compound; space group; method; remark; result
tetragonal FeRb₂Br₅; #107; GGA-PBEsol; not the ground state; "volume of the unit cell 560.0 Å³; number of atoms in the cell 16; volume per atom 35.00 Å³"
monoclinic Zn₄Au₄Sr₃Ba₃As₈; #12; PET-MAD-S 1.6+D3(BJ) (machine-learned potential); -; "volume of the unit cell 1086 Å³; number of formula units Z 2"
Y4LuP5; I4/m; GGA-PBEsol; -; volume of the unit cell (Z = 2) 432.8 Å³
trigonal Bi₃Te₂S; #164; PBE+D3(BJ); -; volume of the unit cell (Z = 2) 374.9 Å³